Within LDA, VW2CN2 [P3m1] is found to have a cell volume (6 atoms) of 56.91 Å³ and a volume per atom of 9.485 Å³. Fe2Cr2O9 [P-1] was studied in r2SCAN+U+rVV10, where its unit cell volume equals 163.2 Å³ and its number of formula units Z equals 1. SrPdAs [P-6m2] was studied in LDA, where its unit cell volume equals 66.91 Å³ and its number of atoms in the cell equals 3. Within HSE06, potassium hexafluoroplumbate (K2PbF6) [P-3m1] is found to have a unit-cell volume (Z = 1) of 150.9 Å³ and a volume per atom of 16.76 Å³. Within MACE-MPA-0+D3(BJ) (machine-learned potential), Hg4SrZn3O8 [R-3m] is found to have a unit cell volume (hexagonal axes, 48 atoms) of 728.5 Å³. cesium lead iodide (CsPbI3) [Pm-3m] was studied in LDA, where its volume of the unit cell (5 atoms) equals 230.4 Å³. Within r2SCAN+rVV10, Rb2CuInI6 [P1] is found to have a volume of the conventional unit cell of 387.5 Å³ and a number of atoms in the cell of 10. Within PET-OMAD-S (machine-learned potential), V3MoN4 [P-6m2] is found to have a volume of the unit cell (Z = 1) of 69.92 Å³ and a volume per atom of 8.740 Å³. Within rev-vdW-DF2, Ge2BiNbO6 [R3] is found to have a unit cell volume (hexagonal axes) of 485.9 Å³ and a number of formula units Z of 3. Nb2Pd3Se8 [Pbam] was studied in r2SCAN+rVV10, where its unit cell volume equals 580.6 Å³ and its number of formula units Z equals 2. Within r2SCAN+rVV10, SiTeS [C2/m] is found to have a conventional cell volume of 358.2 Å³, a number of atoms in the cell of 12 and a volume per atom of 29.85 Å³. Pd4Pt5 [I4/mmm] was studied in HISS, where its unit-cell volume equals 268.3 Å³ and its number of atoms in the cell equals 18. Within GFN1-xTB (tight binding), ordered Sn0.2Si0.8C [I-4m2] is found to have a volume of the unit cell of 233.2 Å³, a number of atoms in the cell of 20 and a volume per atom of 11.66 Å³. alpha-Sr2CrO4 was studied in PBEsol (remark: not the ground state), where its cell volume V equals 177.0 Å³, its number of formula units Z equals 2 and its volume per atom equals 12.64 Å³. ZrIr7 [Fm-3m] was studied in PBEsol, where its unit-cell volume (32 atoms) equals 468.0 Å³ and its volume per atom equals 14.62 Å³. Within MACE-MPA-0 (machine-learned potential), Mn2ZnC [P63/mmc] is found to have a cell volume of 87.90 Å³ and a number of formula units Z of 2.